Ba4UPu3O12 (P-1) by r2SCAN+U → conventional cell volume 341.8 Å³, number of formula units Z 1